monoclinic InGeO3 in C2/c, No. 15
functional: r2SCAN
first-neighbor distance r(Ge–O): 1.72 Å
first-neighbor distance r(In–O): 2.13 Å